Simulation summary

Q: What does PBE force theorem give for monoclinic PbFeF7 (lead iron fluoride) (P2_1) (transition: Néel)?
A: The force-theorem Weiss temperature is -360 K, the spin-wave bandwidth (magnetic force theorem) is 27 meV and the magnon velocity from the magnetic force theorem is 16.0 km/s.

Task: estimate the PBE force theorem result for orthorhombic intermetallic FePdCu (Imm2) (transition: Curie).
Answer: force-theorem Weiss temperature 1162 K, spin-wave bandwidth (magnetic force theorem) 263 meV and force-theorem spin wave stiffness coefficient 507 meV Å²